Simulation summary

| formula | space group | functional | long-wavelength refractive index | high-frequency dielectric constant | index of refraction at 589 nm | optical anisotropy Δn in the long-wavelength limit | optical anisotropy Δn (589 nm) | Abbe no. |
|---|---|---|---|---|---|---|---|---|
| C6H9BrN4O | P-1 | r2SCAN+rVV10 shifted to the HSE06 gap | 1.74 | 3.02 | 1.77 | 0.339 | 0.373 | 28 |
| Sr2LiSiO4F | P2_1/m | r2SCAN shifted to the HSE06 gap | 1.68 | 2.82 | 1.69 | 0.027 | 0.028 | 65 |